compound	symmetry	case	method	remark	result
Am₃AlNiS₇	P6₃	-	DFT (r2SCAN)	-	magnetisation 0.82 T
MnAg₃O₄	C2/c	-	r2SCAN+U	-	effective density of valence states at 300 K 8.1e+19 per cm³; distance to the next valence band of its spin 0.24 eV; distance to the valence top of the other spin 0.32 eV
Al₂SiSe	I4̄2d	-	HSE06+SOC	-	undoped Seebeck coefficient (900 K) -288 μV/K
Ba₂Sr₃B₃O₉Cl	C222₁	-	DFT (r2SCAN)	-	calculated band gap 4.48 eV
P4/nmm SnO(001) grown on P2₁/m TiS₃(001)	-	-	r2SCAN+rVV10 with HSE06 band edges	-	valence offset (film less substrate) 0.51 eV; conduction offset (film less substrate) -0.33 eV
PNO	Cc	F_O center, 1-in-12 replacement	GW (G0W0 from r2SCAN)	doubtful	calculated widest gap near the Fermi level 3.833 eV
AuInSe2	P-421m	-	DFT (r2SCAN)	-	band edge's slope at 300 K (valence edge at a fixed lattice) 0.40 meV/K; band edge's zero point shift (valence edge at a fixed lattice) 38 meV; band edge's shift at 300 K (valence edge at a fixed lattice) 138 meV
ordered ScAl₀.₅In₀.₅	Fm3̄m	keeping the Sc₂ZnIn lattice	BEEF-vdW	-	lowest optical phonon at the zone centre (negative if imaginary) 170.6 cm⁻¹
AuSrH₃	R3m	-	r2SCAN+rVV10	-	volume 14.0 Å³/atom
SnHg₂Se₄	P2₁2₁2₁	-	r2SCAN+rVV10	-	calculated Kane energy of the transition across the least direct gap 1.64 eV; calculated height of the onset of absorption above the band gap 0.26 eV
Y8ZnP3Te4	R-3m	-	r2SCAN+rVV10	-	bulk modulus 73 GPa
Mg₁₂Ba₂Si₇	P3̄	-	DFT (r2SCAN)	-	field gradient Vzz (Ba) -5.84 ×10²¹ V/m²; field gradient's asymmetry (Ba) 0.00; quadrupole coupling size (Ba) 33.3 MHz; highest NQR line (Ba) 16.6 MHz
AgNb₀.₂₅Ta₀.₇₅O₃/KTaO₃ heterojunction, strained to K₀.₅Na₀.₅Nb₀.₅Sb₀.₅O₃ (001)	-	-	a dielectric-dependent hybrid+SOC	-	hole barrier from the first layer into the second 0.802 eV; calculated first layer's gap 2.904 eV; calculated second layer's gap 3.836 eV
Mg₈Si₇PoF₄₈	P1̄	-	DFT (r2SCAN)	-	magnetic moment 0.00 μB/atom
1L-α-In₂Se₃ (tetrahedral In down) on a Pd(111) electrode	-	-	r2SCAN+rVV10	-	unrelaxed work of separation 1.139 J/m²; spacing 2.274 Å; work function of the contact 5.390 eV; change of vacuum level on adding the sheet 0.572 eV
AuAg₃Li₄S₄	C2/m	-	DFT (r2SCAN)	-	static dielectric constant 8.4
C₆H₃Br₃	C2/c	-	DFT (LDA)	-	hole mass (harmonic mean over directions) 1.795 m_e
NbSe2Cl2	P-1	O on Cl's site, site 2i at 0.16 0.99 0.78	r2SCAN+rVV10 with HSE06 band edges	-	emission width at 300 K (hole capture at charge -1) 0.38 eV
Ba₆N₃Se	P2₁/m	-	r2SCAN+rVV10	-	spin polarisation of current 27 %
Ni₂MgSi	Pnma	-	DFT (r2SCAN)	-	states at the Fermi level per eV per atom of its element (Ni 3d) 0.38; states at the Fermi level per eV per atom of its element (Si 3p) 0.33
RuVAs	F4̄3m	Va_As center, under the most favorable growth conditions for the defect	r2SCAN with HSE06 band edges	-	formation energy with Fermi level at valence band top (charge +1) 3.24 eV
NiPtCo₄Fe₄	Amm2	-1.5% [001] uniaxial strain	SevenNet-l3i5 (machine-learned potential)	-	energy relative to the unstrained cell 0.806 meV/atom; uniaxial stress, positive in tension -1.526 GPa
Mn₄LaCaAs₄	P4/mmm	-	SevenNet-0 (machine-learned potential)	-	shear modulus (Hill average) 17.38 GPa; Young's modulus (Hill average) 46.72 GPa; elastic constant C11 73.55 GPa; elastic constant C12 25.85 GPa; elastic constant C13 47.45 GPa; elastic constant C33 64.57 GPa
Pt₂Pd₁₃	P1̄	-	DFT (r2SCAN)	-	magnetisation 0.34 T; spin polarisation at Fermi level -67 %
ordered RbMg₀.₅Zn₀.₅P	Ibam	-	r2SCAN+rVV10	-	energy above hull 25 meV/atom; cohesive energy 2.69 eV/atom; density 3.58 g/cm³
Ag₉Hf	C2/m	-	DFT (r2SCAN)	-	volume 17.6 Å³/atom
InSmBa₂Se₅	Cmc2₁	lattice parameters and atomic positions from r2SCAN+rVV10	HISS	4f levels left out	calculated band gap 2.33 eV
Nb6CoAl	Pm-3	-	DFT (r2SCAN)	-	permittivity at 633 nm (ε1) -11; permittivity at 633 nm (ε2) 33
Bi₂NbZr₈	C2/m	-	DFT (r2SCAN)	-	mean Bader charge (Zr) 0.41 e; mean Bader charge (Nb) -0.63 e; mean Bader charge (Bi) -1.34 e
PuNa₂Br₆	Pnnm	-	r2SCAN+U	-	magnetic moment 0.44 μB/atom
BaZn₂P₂O₈	R3̄	-	DFT (r2SCAN)	-	electrons per atom (filled shells, O 2p) 5.2; band centre from the valence band top (filled shells, O 2p) -2.85 eV
V₂CaO₆	C2/m	-3% equibiaxial strain in (001)	DFT-PBEsol	-	lowest optical phonon at the zone centre (negative if imaginary) 106.1 cm⁻¹; mean electronic relative permittivity 3.945; long-wavelength refractive index (mean over directions) 1.986